Computed values

In the lab, Al2SiO5 (Pnnm) shows a band gap of 9.2 eV (andalusite, 300 K, normal-incidence specular reflectance). MS-PBEl gives orthorhombic Al₂SiO₅ in Pnnm a computed widest gap near the Fermi level of 5.668 eV and a computed gap between filled and empty levels of 5.668 eV.
r²SCAN+rVV10 predicts that Rb2PaCl6 in P-3m1 has a field gradient Vzz (Rb) of -1.11 ×10²¹ V/m², a field gradient's asymmetry (Rb) of 0.00, a quadrupole coupling size (Rb) of 3.57 MHz, a highest NQR line (Rb) of 1.78 MHz, a field gradient Vzz (Cl) of 2.52 ×10²¹ V/m² and a field gradient's asymmetry (Cl) of 0.66.